First-principles data

Crystal  Space group  Functional  Computed smallest direct gap [eV]
CuF₈Ni₂Sr  Cmmm  r²SCAN+U  1.32